## CaHf2F11 (Ibam)
r2SCAN results
heat of formation: -3.75 eV/atom

## monoclinic BaY2WTe6 (P21/m)
r2SCAN results
heat of formation: -1.27 eV/atom

## HgAl2SnBr4 (C2/m)
PBEsol results
heat of formation: -0.50 eV/atom

## orthorhombic CsSmGeSe4 (P212121)
BEEF-vdW results
heat of formation: -1.19 eV/atom